Calculated properties

Within r2SCAN+U, MnH2P2O7 (C2/c, monoclinic) is found to have an E_f of -2.12 eV per atom.
C3H10NI (P21/m) was studied in r2SCAN+rVV10 shifted to the HSE06 gap, where its long-wavelength limit of the optical refractive index n∞ equals 1.70, its electronic contribution to the dielectric constant equals 2.91, its real part of the complex refractive index at 589 nm equals 1.73, its optical anisotropy Δn in the long-wavelength limit equals 0.045, its Δn at 589 nm equals 0.049 and its Abbe number equals 34.